Calculated properties

Formula, Symmetry, Method, Directionally averaged bare plasma frequency [eV], Intraband plasma frequency ω_p (E ∥ ab) [eV], c-axis unscreened plasma energy [eV], ⟨ρλ⟩ (orientational average) [10⁻¹⁶ Ω m²], Product of resistivity and electron mean free path in the ab plane [10⁻¹⁶ Ω m²], (ρλ)_c [10⁻¹⁶ Ω m²]
tetragonal Nb₂Pd, I4/mcm, DFT (PBEsol), 3.705, 3.561, 3.977, 10.15, 10.87, 8.950